Computed values

CaSb2O4 in P42/mbc by r2SCAN meta-GGA -> Ca-site V_zz -3.21 ×10²¹ V/m², Ca-site field-gradient asymmetry parameter 0.43, absolute value of the nuclear quadrupole coupling constant of calcium 3.16 MHz, frequency of the uppermost Ca NQR line 0.665 MHz, Sb-site V_zz -38.9 ×10²¹ V/m², Sb-site field-gradient asymmetry parameter 0.10
Zr12InSn3 in P4/mmm by r2SCAN meta-GGA -> In-site V_zz -0.28 ×10²¹ V/m², In-site field-gradient asymmetry parameter 0.00, absolute value of the nuclear quadrupole coupling constant of indium 5.19 MHz, frequency of the uppermost In NQR line 0.865 MHz
Pb2VO(AsO4)2 in P21/c by r²SCAN+U -> V-site V_zz 3.54 ×10²¹ V/m², V-site field-gradient asymmetry parameter 0.34, absolute value of the nuclear quadrupole coupling constant of vanadium 4.44 MHz, frequency of the uppermost V NQR line 0.941 MHz
LiTlZrCl6 (lithium thallium zirconium chloride) in P-31c by r²SCAN+rVV10 -> Zr-site V_zz -0.73 ×10²¹ V/m², Zr-site field-gradient asymmetry parameter 0.00, absolute value of the nuclear quadrupole coupling constant of zirconium 3.12 MHz, frequency of the uppermost Zr NQR line 0.936 MHz, Cl-site V_zz 5.68 ×10²¹ V/m², Cl-site field-gradient asymmetry parameter 0.30
C16H22N4NiO10S2 in P-1 by r²SCAN+rVV10 -> Ni-site V_zz -8.24 ×10²¹ V/m², Ni-site field-gradient asymmetry parameter 0.17, absolute value of the nuclear quadrupole coupling constant of nickel 32.3 MHz, frequency of the uppermost Ni NQR line 16.2 MHz, S-site V_zz -1.12 ×10²¹ V/m², S-site field-gradient asymmetry parameter 1
FeBeSi (iron beryllium silicide) in Fdd2 by r2SCAN meta-GGA -> Si-site V_zz -3.07 ×10²¹ V/m², Si-site field-gradient asymmetry parameter 0.27
AgCd3Hf3F20 in P63/m by r2SCAN meta-GGA -> Ag-site V_zz 24.8 ×10²¹ V/m², Ag-site field-gradient asymmetry parameter 0.00, Cd-site V_zz 5.76 ×10²¹ V/m², Cd-site field-gradient asymmetry parameter 0.77, Hf-site V_zz 8.29 ×10²¹ V/m², Hf-site field-gradient asymmetry parameter 0.42
K2NiBr2Cl4 in I4/mmm by r²SCAN+U+rVV10 -> Cl-site V_zz 25.7 ×10²¹ V/m², Cl-site field-gradient asymmetry parameter 0.00, absolute value of the nuclear quadrupole coupling constant of chlorine 50.7 MHz, frequency of the uppermost Cl NQR line 25.4 MHz
Lu2Co2Al in Immm by r2SCAN meta-GGA -> Lu-site V_zz -14.2 ×10²¹ V/m², Lu-site field-gradient asymmetry parameter 0.80, absolute value of the nuclear quadrupole coupling constant of lutetium 1196 MHz, frequency of the uppermost Lu NQR line 239 MHz, Co-site V_zz 1.92 ×10²¹ V/m², Co-site field-gradient asymmetry parameter 0.26
Cs2SrCaBr6 (cesium strontium calcium bromide) in Fm-3m by r²SCAN+rVV10 -> Cs-site V_zz 0.00 ×10²¹ V/m², Sr-site V_zz 0.00 ×10²¹ V/m², Ca-site V_zz 0.00 ×10²¹ V/m², Br-site V_zz 5.46 ×10²¹ V/m², Br-site field-gradient asymmetry parameter 0.00, absolute value of the nuclear quadrupole coupling constant of bromine 40.8 MHz
CaMoF5 in P21/c by r²SCAN+U -> Ca-site V_zz -3.09 ×10²¹ V/m², Ca-site field-gradient asymmetry parameter 0.56, absolute value of the nuclear quadrupole coupling constant of calcium 3.05 MHz, frequency of the uppermost Ca NQR line 0.632 MHz, Mo-site V_zz 7.75 ×10²¹ V/m², Mo-site field-gradient asymmetry parameter 0.17
intermetallic CrPd2Pt5 in I4/mmm by r2SCAN meta-GGA -> Cr-site V_zz 1.43 ×10²¹ V/m², Cr-site field-gradient asymmetry parameter 0.28, absolute value of the nuclear quadrupole coupling constant of chromium 5.19 MHz, frequency of the uppermost Cr NQR line 2.63 MHz, Pd-site V_zz -0.67 ×10²¹ V/m², Pd-site field-gradient asymmetry parameter 0.64
CaNi2Al8 in Pbam by r2SCAN meta-GGA -> Ca-site V_zz -1.45 ×10²¹ V/m², Ca-site field-gradient asymmetry parameter 0.75, absolute value of the nuclear quadrupole coupling constant of calcium 1.43 MHz, frequency of the uppermost Ca NQR line 0.289 MHz
TmCrTeO6 in P-31c by r²SCAN+U -> Cr-site V_zz 0.86 ×10²¹ V/m², Cr-site field-gradient asymmetry parameter 0.02, absolute value of the nuclear quadrupole coupling constant of chromium 3.11 MHz, frequency of the uppermost Cr NQR line 1.56 MHz, Te-site V_zz 3.08 ×10²¹ V/m², Te-site field-gradient asymmetry parameter 0.03
Pd2IrSe2 (palladium iridium selenide) in Ibam by r2SCAN meta-GGA -> Se-site V_zz -11.7 ×10²¹ V/m², Se-site field-gradient asymmetry parameter 0.27
TlGeRuO6 in P312 by r2SCAN meta-GGA -> Tl-site V_zz -3.90 ×10²¹ V/m², Tl-site field-gradient asymmetry parameter 0.24, Ge-site V_zz 1.62 ×10²¹ V/m², Ge-site field-gradient asymmetry parameter 0.03, absolute value of the nuclear quadrupole coupling constant of germanium 7.67 MHz, frequency of the uppermost Ge NQR line 1.28 MHz
CaY2CBi in P4/mmm by r2SCAN meta-GGA -> Ca-site V_zz -9.03 ×10²¹ V/m², Ca-site field-gradient asymmetry parameter 0.00, absolute value of the nuclear quadrupole coupling constant of calcium 8.91 MHz, frequency of the uppermost Ca NQR line 1.91 MHz, Y-site V_zz -27.8 ×10²¹ V/m², Y-site field-gradient asymmetry parameter 0.09
HfTi2Ni3PdAs4 in Pm by r2SCAN meta-GGA -> Hf-site V_zz -8.39 ×10²¹ V/m², Hf-site field-gradient asymmetry parameter 0.21, absolute value of the nuclear quadrupole coupling constant of hafnium 684 MHz, frequency of the uppermost Hf NQR line 146 MHz
intermetallic NbWMo in C2/m by r2SCAN meta-GGA -> Nb-site V_zz 1.83 ×10²¹ V/m², Nb-site field-gradient asymmetry parameter 0.57, absolute value of the nuclear quadrupole coupling constant of niobium 14.2 MHz, frequency of the uppermost Nb NQR line 2.30 MHz, W-site V_zz -4.09 ×10²¹ V/m², W-site field-gradient asymmetry parameter 0.66
intermetallic ZrBeHg in Cmcm by r2SCAN meta-GGA -> Zr-site V_zz 2.54 ×10²¹ V/m², Zr-site field-gradient asymmetry parameter 0.13, absolute value of the nuclear quadrupole coupling constant of zirconium 10.8 MHz, frequency of the uppermost Zr NQR line 3.23 MHz, Be-site V_zz 0.27 ×10²¹ V/m², Be-site field-gradient asymmetry parameter 0.20
intermetallic YCo2Al3 in Imma by r2SCAN meta-GGA -> Y-site V_zz 9.79 ×10²¹ V/m², Y-site field-gradient asymmetry parameter 0.21, Co-site V_zz -6.21 ×10²¹ V/m², Co-site field-gradient asymmetry parameter 0.41, absolute value of the nuclear quadrupole coupling constant of cobalt 63.0 MHz, frequency of the uppermost Co NQR line 13.3 MHz
AlPoAt in P21/c by r²SCAN+rVV10 -> At-site V_zz 108 ×10²¹ V/m², At-site field-gradient asymmetry parameter 0.09
La2Ru3RhGe4 in P-4m2 by r2SCAN meta-GGA -> La-site V_zz -15.1 ×10²¹ V/m², La-site field-gradient asymmetry parameter 0.03, absolute value of the nuclear quadrupole coupling constant of lanthanum 75.4 MHz, frequency of the uppermost La NQR line 16.2 MHz, Rh-site V_zz 0.05 ×10²¹ V/m², Rh-site field-gradient asymmetry parameter 0.00
CmMnPO in P4/nmm by r2SCAN meta-GGA -> O-site V_zz 0.62 ×10²¹ V/m², O-site field-gradient asymmetry parameter 0.13, absolute value of the nuclear quadrupole coupling constant of oxygen 0.385 MHz, frequency of the uppermost O NQR line 0.115 MHz
Hf6CrSb2 (hafnium chromium antimonide) in P-62m by r2SCAN meta-GGA -> Cr-site V_zz 4.74 ×10²¹ V/m², Cr-site field-gradient asymmetry parameter 0.00, absolute value of the nuclear quadrupole coupling constant of chromium 17.2 MHz, frequency of the uppermost Cr NQR line 8.60 MHz, Sb-site V_zz -0.54 ×10²¹ V/m², Sb-site field-gradient asymmetry parameter 0.00
3R-tungsten diselenide by r²SCAN+rVV10 -> W-site V_zz -17.2 ×10²¹ V/m², W-site field-gradient asymmetry parameter 0.00
Nb6InSi (niobium indium silicide) in Pm-3 by r2SCAN meta-GGA -> Nb-site V_zz 10.6 ×10²¹ V/m², Nb-site field-gradient asymmetry parameter 0.13, absolute value of the nuclear quadrupole coupling constant of niobium 82.3 MHz, frequency of the uppermost Nb NQR line 13.7 MHz, In-site V_zz 0.00 ×10²¹ V/m², Si-site V_zz 0.00 ×10²¹ V/m²
K2NaP (potassium sodium phosphide) in P63/mmc by r²SCAN+rVV10 -> K-site V_zz -0.91 ×10²¹ V/m², K-site field-gradient asymmetry parameter 0.00, absolute value of the nuclear quadrupole coupling constant of potassium 1.32 MHz, frequency of the uppermost K NQR line 0.660 MHz, Na-site V_zz 2.15 ×10²¹ V/m², Na-site field-gradient asymmetry parameter 0.00
intermetallic CaNbPd6 in P4/mmm by r2SCAN meta-GGA -> Ca-site V_zz 0.59 ×10²¹ V/m², Ca-site field-gradient asymmetry parameter 0.00, absolute value of the nuclear quadrupole coupling constant of calcium 0.580 MHz, frequency of the uppermost Ca NQR line 0.124 MHz, Nb-site V_zz -1.30 ×10²¹ V/m², Nb-site field-gradient asymmetry parameter 0.00
TlSr2RuO6 (thallium strontium ruthenium oxide) in C2/m by r2SCAN meta-GGA -> Ru-site V_zz -0.55 ×10²¹ V/m², Ru-site field-gradient asymmetry parameter 0.71, absolute value of the nuclear quadrupole coupling constant of ruthenium 6.07 MHz, frequency of the uppermost Ru NQR line 1.68 MHz
MgFe2O4 in Cmcm by r²SCAN+U -> Mg-site V_zz 1.93 ×10²¹ V/m², Mg-site field-gradient asymmetry parameter 0.46, absolute value of the nuclear quadrupole coupling constant of magnesium 9.28 MHz, frequency of the uppermost Mg NQR line 2.68 MHz, Fe-site V_zz -3.49 ×10²¹ V/m², Fe-site field-gradient asymmetry parameter 0.20
intermetallic Mg2NiSn2 in I41/amd by r2SCAN meta-GGA -> Mg-site V_zz 0.80 ×10²¹ V/m², Mg-site field-gradient asymmetry parameter 0.38, absolute value of the nuclear quadrupole coupling constant of magnesium 3.83 MHz, frequency of the uppermost Mg NQR line 1.12 MHz, Ni-site V_zz 0.99 ×10²¹ V/m², Ni-site field-gradient asymmetry parameter 0.00